| compound | symmetry | system | method | remark | result |
|---|---|---|---|---|---|
| CrPS₃ | Pnma, no. 62 | - | r2SCAN+rVV10 shifted to the HSE06 gap | - | refractive index at long wavelengths 2.90; electronic permittivity 8.40; refractive index at 589 nm 3.30; birefringence at long wavelengths 0.202; birefringence at 589 nm 0.342; onset of direct absorption at 1 per μm 1.52 eV |
| P6₃/mcm Ti₅Si₃ (101̄0) on a Pnma Ba₃GeO (010) substrate | - | - | r2SCAN+rVV10 | this method failed a lab check: work of separation | work of separation 1.73 J/m² |
| Pr₂NpO₆ | Pnnm, no. 58 | - | r2SCAN shifted to the HSE06 gap | 4f levels left out | onset of direct absorption at 1 per μm 5.16 eV; calculated onset above band gap 1.08 eV; onset of direct absorption at 10 per μm 5.33 eV; direct absorption at 589 nm 0.00 per μm; efficiency of an ideal solar cell 0.5 μm thick by direct absorption 0.0 % |
| TaNiGe(100) surface | Pnma, no. 62 | 6.2 Å thin film | r2SCAN+rVV10 | - | work function 4.9 eV |
| Ni₄Al₅ | P1̄, no. 2 | - | HSE06 | - | calculated band gap 0.0 eV |
| indium antimonide | - | - | HSE06 + spin-orbit coupling | - | undoped carriers of each sign (300 K) 5.1e+16 per cm³; undoped carriers of each sign (600 K) 4.9e+17 per cm³; undoped carriers of each sign (900 K) 1.7e+18 per cm³ |
| Rb₂Mg₂BiSb | P4mm, no. 99 | - | r2SCAN+rVV10 | - | electron mass (in the ab plane) 0.13 m_e; electron mass (along c) 0.15 m_e |
| Fr₄ZnP₂ | R3̄m, no. 166 | - | r2SCAN+rVV10 | - | hole mass (in the ab plane) 1.1 m_e; hole mass (along c) 1.2 m_e |